Computed values

Fr2KSbH2F4 (I4/mmm); r2SCAN; hole mass (harmonic mean over directions) 1.055 m_e
Y2SnTe4 (C2/m); PBEsol; hole mass (harmonic mean over directions) 0.452 m_e; shear modulus (Hill average) 16.42 GPa; Young's modulus (Hill average) 42.16 GPa; Poisson's ratio (Hill average) 0.284; longitudinal speed of sound in a polycrystal 3.117 km/s